Computed values

r2SCAN gives CoAlCr2N4 (space group R-3m) a G-modulus of 198.2 GPa and a Young's modulus (Y) of 483 GPa.
r2SCAN gives NiCo<sub>2</sub>MnN (space group No. 123) a magnetisation μ<sub>0M</sub> of 1.62 T and a spin polarization ratio at the Fermi level of -62 %.
GW (G₀W₀@r2SCAN) gives ZnCdGe<sub>2</sub>As<sub>4</sub> (space group No. 82) a calculated band gap of 0.63 eV.
r2SCAN gives Al<sub>3</sub>Rh<sub>2</sub>Sr<sub>2</sub> (space group No. 12) a Fermi-level density of states of 0.41 per eV per atom.
r2SCAN+rVV10 gives MgTe (magnesium telluride) (space group No. 160) (at T = 300 K) a median free path ℓ of the phonons that carry heat of 91 nm, a median heat-carrier speed of 1.9 km s⁻¹ and a median relaxation time of heat-carrying phonons of 48 ps.
r2SCAN predicts that CrAuS₂ (space group R3̄m, no. 166) has a Pugh's ductility index (B/G) of 2.70, a speed of sound (longitudinal) of 4.40 km s⁻¹, a speed of sound (transverse waves) of 2.19 km s⁻¹, a Debye-averaged speed of sound of 2.46 km s⁻¹, a θ<sub>Debye</sub> of 273 K and a κ<sub>L</sub>,min of 0.68 W m-1 K-1.
r2SCAN gives the (010) surface of CuAlTeSe (space group Cc) (ending in AlTeSe over Cu) a bulk CBM minus lowest unoccupied surface-state energy of 0.22 eV and a scalar surface stress ½ Tr f (positive if tensile) of 0.5 N/m.
r2SCAN predicts that CuAsF<sub>6</sub> (copper(I) hexafluoroarsenate) (space group No. 12) has a density of 3.80 g/cm3, a formation energy with respect to competing phases of 98 meV/atom and a cohesive energy per atom of 3.48 eV per atom.
r2SCAN gives TlLiNaSb (space group No. 216) a splitting of the top two valence bands of 0.33 eV.
r2SCAN gives GaIn<sub>2</sub>Pt<sub>9</sub> (space group No. 123) a Fermi-level density of states of 0.73 per eV per atom.
r2SCAN predicts that MoSi2 on ZnTe(110) has an interface energy of 2.02 J m⁻².
r2SCAN predicts that CoZrMg (space group No. 63) has a Fermi-level density of states of 0.62 per eV per atom.
r2SCAN predicts that an Al<sub>3</sub>GaCa<sub>2</sub>O<sub>8</sub>(2 0 -3) slab (space group No. 6) has a surface energy per unit area of 1.26 J m⁻².
mBJ predicts that Li2In2GeS6 (space group Cc) (on the r2SCAN structure) has a calculated band gap of 3.13 eV. Experimentally, it has a band gap of 3.45 eV.
r2SCAN gives Th<sub>2</sub>Si (space group No. 140) a volume per atom of 27.3 Å³ per atom.
r2SCAN gives InRhTiMg (space group No. 99) a magnitude of the Ti quadrupole coupling constant of 14.8 MHz, a max. NQR freq. (Ti) of 3.16 MHz, a V<sub>zz</sub>(Rh) of -0.57 ×10²¹ V/m², a Rh quadrupolar asymmetry parameter η<sub>Q</sub> of 0.00, a V<sub>zz</sub>(In) of -0.32 ×10²¹ V/m² and an In quadrupolar asymmetry parameter η<sub>Q</sub> of 0.00.
HSE06 predicts that MgGe<sub>2</sub>VO<sub>6</sub> (space group No. 14) has a calculated band gap of 1.37 eV.
SevenNet-0 (machine-learned potential) gives MgHg<sub>2</sub>Se<sub>2</sub>Te (space group No. 71) a lowest optical-branch frequency at the BZ center (negative for an imaginary mode) of -43.06 cm⁻¹.
r2SCAN predicts that Ti<sub>2</sub>Ca<sub>3</sub>O<sub>7</sub> (space group No. 44) has a G-modulus of 78.4 GPa, a Young's modulus (Y) of 197 GPa, a Poisson's ratio of 0.26, a density of 3.76 g/cm3, a hydrostatic bulk modulus of 128 GPa and an A<sub>U</sub> of 0.38. As measured, Ti2Ca3O7 (Cmc21) has a density of 3.75 g/cm³ (annealed at 1200 C).
HSE06 predicts that Eu<sub>3</sub>RbF<sub>10</sub> (space group No. 225) has a calculated band gap of 5.12 eV.
r2SCAN+rVV10 predicts that ScF<sub>3</sub> (110)/LaInO<sub>3</sub> (100) has an ideal work of separation of 2.09 J m⁻², a shortest film–substrate distance of 1.97 Å and an interface dipole of 2.76 eV.
r2SCAN gives Au<sub>2</sub>Ag (space group No. 62) a minimum Ag–Au interatomic distance of 2.90 Å and a shortest Au–Au distance of 2.90 Å.
r2SCAN+rVV10 predicts that C<sub>17</sub>H<sub>12</sub>N<sub>2</sub>O<sub>4</sub> (space group No. 2) has a formation energy of -0.11 eV per atom.
r2SCAN+rVV10 gives C<sub>9</sub>H<sub>10</sub>N<sub>2</sub>O<sub>4</sub> (space group No. 2) a mean net atomic charge of C from Bader analysis of 0.31 e, a mean net atomic charge of H from Bader analysis of 0.16 e, a mean net atomic charge of O from Bader analysis of -0.88 e and a mean net atomic charge of N from Bader analysis of -0.48 e.